DFT results

When NiPdP4 (space group P21/c) is calculated with r2SCAN+rVV10, the cell volume (12 atoms) is 174.1 Å³.
When CuCF6 (space group P21) is calculated with r2SCAN+rVV10, the unit cell volume (48 atoms) is 570.2 Å³.
When PtAuSb (space group C2/m, no. 12) is calculated with r2SCAN, the volume of the conventional unit cell is 241.3 Å³ and the number of formula units Z is 4.
When LuPd4 (space group I4/m, no. 87) is calculated with PET-OMat-S (machine-learned potential), the cell volume (10 atoms) is 167.7 Å³.
We ran PBE on orthorhombic Bi2Se3 (space group Pnma) and found that its cell volume V is 609.5 Å³ and its number of atoms in the cell is 20.
When fct FePt is calculated with MACE-MPA-0 (machine-learned potential), the unit-cell volume is 28.16 Å³ and the number of atoms in the cell is 2.
When Hf5Cd (space group P4/mmm) is calculated with r2SCAN, the unit cell volume is 132.1 Å³, the number of formula units Z is 1 and the volume per atom is 22.01 Å³.
We ran r2SCAN on Mo2FeNi (space group P4/mmm) and found that its cell volume (Z = 1) is 52.88 Å³.
We ran PET-OMat-S (machine-learned potential) on TiNb5Co4Ni2 (space group Imm2, no. 44) and found that its unit cell volume (Z = 2) is 340.3 Å³.
We ran PET-MAD-S 1.6 (machine-learned potential) on Ge3N4 (space group I-43d) and found that its conventional cell volume is 314.6 Å³ and its number of formula units Z is 4.
When betaI-Li2CoSiO4 is calculated with r2SCAN+U, the unit-cell volume is 328.3 Å³, the number of atoms in the cell is 32 and the volume per atom is 10.26 Å³.
We ran r2SCAN on La3Rh7B2 (space group I4/mmm) and found that its volume of the conventional unit cell (24 atoms) is 406.6 Å³ and its volume per atom is 16.94 Å³.
We ran r2SCAN on Th2MoO5 (space group I4/m) and found that its conventional cell volume (Z = 4) is 459.5 Å³.
We ran r2SCAN on Sc3Mg3In2 (space group Pm) and found that its cell volume V is 178.0 Å³ and its number of atoms in the cell is 8.
When CuBr2 (space group C2/m, no. 12) is calculated with r2SCAN+rVV10, the cell volume is 150.4 Å³ and the number of atoms in the cell is 6.
When CaLaPTe (space group R3m, no. 160) is calculated with LDA, the unit cell volume (hexagonal axes) is 340.0 Å³ and the number of atoms in the cell is 12.
When GaIn6P7 (space group R3m, no. 160) is calculated with PBEsol, the cell volume V (hexagonal axes) is 1035 Å³ and the number of formula units Z is 3.
When Mg6Ir2Ag (space group P-3m1) is calculated with r2SCAN, the volume of the conventional unit cell (9 atoms) is 152.8 Å³ and the volume per atom is 16.98 Å³.
When Sr2ZnAg4Ga3 (space group P-4m2, no. 115) is calculated with PET-OMAD-S (machine-learned potential), the volume of the unit cell (Z = 1) is 211.0 Å³ and the volume per atom is 21.10 Å³.
We ran SevenNet-0 (machine-learned potential) on Ti4FeRh (space group P4/mmm) and found that its volume of the unit cell (Z = 1) is 89.82 Å³.
When W4S7Se (space group Cm) is calculated with rVV10, the cell volume V (24 atoms) is 455.0 Å³.
We ran PW91 on HfSiO4 (space group Cmmm) and found that its unit-cell volume (12 atoms) is 125.4 Å³.
We ran PBEsol on Nb4Cu (space group Fmmm) and found that its cell volume V (Z = 4) is 327.3 Å³.
When BaAgPO4 (space group I-4, no. 82) is calculated with PBEsol, the volume of the conventional unit cell (14 atoms) is 258.4 Å³.
We ran r2SCAN on CdBeS2 (space group I-42d) and found that its cell volume is 304.8 Å³ and its number of formula units Z is 4.
When Cu2AuF6 (space group C2/c, no. 15) is calculated with r2SCAN+U, the conventional cell volume is 513.7 Å³ and the number of formula units Z is 4.
We ran SevenNet-0 (machine-learned potential) on GaH2F (space group P4/mmm, no. 123) and found that its unit-cell volume is 45.78 Å³, its number of atoms in the cell is 4 and its volume per atom is 11.45 Å³.
We ran GFN1-xTB (tight binding) on In2AlGaP3As (space group Cm, no. 8) and found that its cell volume V is 382.0 Å³ and its number of formula units Z is 2.
When Pd2CuAuZn (space group Cmcm) is calculated with PBEsol, the unit-cell volume (Z = 4) is 282.7 Å³.
When BaCa2Zn2Ga2 (space group R-3m, no. 166) is calculated with vdW-DF, the volume of the conventional unit cell (hexagonal axes, 21 atoms) is 597.7 Å³.
We ran r2SCAN+rVV10 on Nb2SiO7 (space group P4/mbm, no. 127) and found that its volume of the unit cell is 244.0 Å³ and its number of formula units Z is 2.
We ran PET-OMat-S (machine-learned potential) on Ba4Si5Ge3 (space group C2) and found that its unit-cell volume is 647.8 Å³ and its number of formula units Z is 2.